DFT results

Calculations on tetragonal InGa2Al2Sb5 (space group #119) with r2SCAN+D3(BJ)-ATM+SOC yield a cell volume V of 598.8 Å³, a number of atoms in the cell of 20 and a volume per atom of 29.94 Å³.
Calculations on tetragonal Au4Cl3Br (space group #123) with SevenNet-0 (machine-learned potential) yield a cell volume of 161.7 Å³ and a number of formula units Z of 1.
With r2SCAN+rVV10, we obtain for orthorhombic Y5Ag2Sb2 (space group #64) a unit cell volume of 974.9 Å³ and a number of atoms in the cell of 36.
With PET-OMat-S+D3(BJ) (machine-learned potential), we obtain for hexagonal NaBeSb (space group #194) a cell volume V (Z = 2) of 130.8 Å³ and a volume per atom of 21.80 Å³.
Calculations on Au2GaSb2 (space group Cmc21) with DFT-PBEsol yield a volume of the unit cell (Z = 4) of 467.9 Å³.
Calculations on Ba2SrO3 (space group Immm) with WC yield a unit cell volume of 234.6 Å³ and a number of atoms in the cell of 12.
Calculations on tetragonal Ca4SbAs2 (space group #122) with r2SCAN+rVV10 yield a unit-cell volume of 746.8 Å³ and a number of atoms in the cell of 28.
With r2SCAN+U, we obtain for Ba8Mn4O13 (space group C2) a cell volume (Z = 2) of 867.0 Å³.
Calculations on rhombohedral Y5N3F4 (space group #166) with r2SCAN+D4 yield a conventional cell volume (hexagonal axes, Z = 3) of 504.0 Å³.
With DFT-r2SCAN, we obtain for orthorhombic Au3In (space group #59) a unit cell volume of 147.2 Å³ and a number of atoms in the cell of 8.
Calculations on trigonal BaMgMn2O6 (space group #162) with DFT-r2SCAN yield a cell volume (Z = 1) of 133.6 Å³ and a volume per atom of 13.36 Å³.
With r2SCAN+rVV10, we obtain for monoclinic Ti2Nb5C (space group #12) a unit cell volume (16 atoms) of 256.5 Å³.
Calculations on cubic La2ScBiO6 (space group #225) with DFT-PBE yield a volume of the unit cell of 627.5 Å³ and a number of formula units Z of 4.
Calculations on B11 TiCu with r2SCAN+rVV10 yield a cell volume V (4 atoms) of 55.86 Å³.
With DFT-HSE06, we obtain for rhombohedral RhPdO2 (space group #166) a cell volume V (hexagonal axes, 12 atoms) of 142.6 Å³ and a volume per atom of 11.88 Å³.
With DFT-HSE06, we obtain for trigonal CaTiSeO6 (space group #149) a cell volume V of 108.0 Å³ and a number of atoms in the cell of 9.
Calculations on tetragonal ZrSi2Ge3 (space group #119) with MACE-MPA-0 (machine-learned potential) yield a volume of the conventional unit cell of 285.0 Å³, a number of atoms in the cell of 12 and a volume per atom of 23.75 Å³.
Calculations on hexagonal GaN (space group #194) with rev-vdW-DF2 yield a unit cell volume (4 atoms) of 63.24 Å³.
With SevenNet-0 (machine-learned potential), we obtain for LaAuSe2 (space group C2/m) a volume of the conventional unit cell (Z = 2) of 248.2 Å³.
With r2SCAN+SOC, we obtain for cubic NbRu2Ge (space group #225) a cell volume V (Z = 4) of 234.3 Å³.
Calculations on hexagonal TiVGaC (space group #186) with DFT-r2SCAN yield a cell volume V of 100.6 Å³ and a number of atoms in the cell of 8.
Calculations on tetragonal ZrSnO4 (space group #119) with PET-OMat-S (machine-learned potential) yield a conventional cell volume of 174.1 Å³ and a number of atoms in the cell of 12.
Calculations on monoclinic Ta3VFe4P4 (space group #6) with DFT-r2SCAN yield a unit cell volume (12 atoms) of 146.0 Å³ and a volume per atom of 12.17 Å³.
With DFT-r2SCAN, we obtain for tetragonal Mn4FeCr7N12 (space group #99) a unit cell volume of 216.5 Å³ and a number of formula units Z of 1.